Calculated properties

Ba$_3$Sc$_2$O$_5$F$_2$ (I4/mmm) / HSE06 hybrid DFT / volume of the unit cell: 381.8 Å³ / number of atoms in the cell: 24 / volume per atom: 15.91 Å³
Ga5N3As2 (C2) / r2SCAN+D3(BJ)-ATM+SOC / unit cell volume (Z = 2): 299.7 Å³
Li2V3O7 (P1) / HSE06 hybrid DFT / unit cell volume: 123.6 Å³ / number of atoms in the cell: 12
LaThPSe$_3$ (P2$_1$/m) / r2SCAN+rVV10 / volume of the unit cell: 294.1 Å³ / number of formula units Z: 2
Sc$_3$Si$_5$ (P$\bar{6}$2m) / PET-OMAD-S (machine-learned potential) / unit cell volume (Z = 1): 130.9 Å³
Mo3Hg (Pm-3n) / r2SCAN meta-GGA / unit cell volume: 131.2 Å³ / number of atoms in the cell: 8 / volume per atom: 16.40 Å³
TiNbCo$_4$ (Pmma) / PET-OMat-S (machine-learned potential) / cell volume (12 atoms): 149.3 Å³
CrAsO$_4$F (Pnma) / PBE+U / volume of the unit cell: 372.7 Å³ / number of formula units Z: 4
PdCuAsSe (P4/nmm) / HSE06 hybrid DFT / unit cell volume: 178.1 Å³ / number of formula units Z: 2
Ni$_4$Zn$_3$Al (I4/mmm) / r2SCAN meta-GGA / unit cell volume (Z = 2): 185.8 Å³ / volume per atom: 11.61 Å³
Rh$_2$B$_3$ (P6$_3$/mmc) / DFT-LDA / unit cell volume (Z = 2): 94.69 Å³ / volume per atom: 9.469 Å³
Ta3VSe10 (Amm2) / GGA-PBEsol / unit cell volume: 875.5 Å³ / number of atoms in the cell: 28